DFT results

- amorphous Ga0.6Al0.4O1.5 on monolayer MoTe2: DFT (r2SCAN) (remark: a learned potential made the glass; this method failed its lab check) dielectric layer mass density 4.226 g/cc, gate dielectric optical permittivity ε_opt 3.096
- orthorhombic Cu₃Sn(100)/cubic BAs(110) Schottky contact: r2SCAN+rVV10 with HSE06 band edges (remark: this method failed a lab check: a barrier's change between two metals on one substrate) n-type SBH 1.34 eV, p-type SBH 0.414 eV
- BaMg₂Bi₂O₈ in R3̄, rhombohedral: DFT (PBEsol) (remark: doubtful) mean clamped-ion dielectric constant 5.124, mean long-wavelength refractive index 2.264
- K2NiF4-type K₂MgF₄, mobile electrons: HSE06 + SOC maximum power factor per unit relaxation time (PF/τ) at 300 K 3.1 ×10¹⁰ W/(m K² s), maximum power factor per unit relaxation time (PF/τ) at 600 K 8.7 ×10¹⁰ W/(m K² s), maximum power factor per unit relaxation time (PF/τ) at 900 K 16 ×10¹⁰ W/(m K² s)
- Pd₄Sn in I4/m, tetragonal, (001) face: DFT (r2SCAN) surface formation energy 1.5 J m⁻²
- NiSe in R3̄m, rhombohedral, free-standing 2D crystal, 2 layers: PBEsol+DMFT largest long-lived d-shell local moment in the paramagnetic state 0.111 Bohr magnetons, max. d-shell μ_inst 1.074 Bohr magnetons, quasi-particle mass in units of the bare band mass 1.334
- Y₂ZnGa₉ in P4/mmm, tetragonal: DFT (r2SCAN) mean net atomic charge of Y from Bader analysis 1.51 e, mean net atomic charge of Zn from Bader analysis 0.09 e, mean net atomic charge of Ga from Bader analysis -0.35 e
- Sr2MgWO6 in I4/m, N on O's site, site 4e at 0 0 0.26: r2SCAN with HSE06 band edges (remark: further charges may be stable) E_c − ε(2+/3+) 3.88 eV, ε(0/2+) − E_v 1.48 eV, E_c − ε(0/2+) 2.98 eV, ε(−/0) − E_v 1.64 eV, E_c − ε(−/0) 2.82 eV
- Be₃PbS₃Se in P3m1, trigonal: r2SCAN+SOC E_f -0.8 eV per atom
- V₄ZnC₂P in P6̄m2, hexagonal, on the lattice of V4AlC2P: DFT (r2SCAN) resistivity ρ at 300 K 37 μΩ cm
- LiAlSi2O6 in C2/c, Ti on Al's site, in the growth that favours it most: r2SCAN with HSE06 band edges charge-state +1 formation energy (E_F at the VB maximum) -3.77 eV, charge-state -1 formation energy (E_F at the VB maximum) 6.56 eV, charge-state -2 formation energy (E_F at the VB maximum) 13.78 eV, charge-state -3 formation energy (E_F at the VB maximum) 20.55 eV
- YZrZn₄ in F4̄3m, cubic: PET-MAD-S 1.6 (machine-learned potential) Voigt–Reuss–Hill shear modulus 52.42 GPa, modulus of elasticity (Hill average) 130.2 GPa, C11 154.1 GPa, C12 48.89 GPa, C44 52.30 GPa, polycrystalline Poisson's ratio ν (Hill average) 0.242